Calculated properties

| formula | space group | theory | result |
|---|---|---|---|
| ordered Sn0.25Ge0.25Si0.5O2 | #6 | DFT-PBEsol | unit-cell volume 111.2 Å³; number of atoms in the cell 12 |
| F4Mn3O2 | #136 | PBE+U | unit-cell volume 224.1 Å³; number of formula units Z 2; volume per atom 12.45 Å³ |
| rock salt PbSe | - | DFT-PBEsol | unit-cell volume 227.3 Å³; number of formula units Z 4 |
| ordered GaSb0.5PAs0.5 | #44 | PET-OMat-S (machine-learned potential) | unit-cell volume (12 atoms) 284.4 Å³ |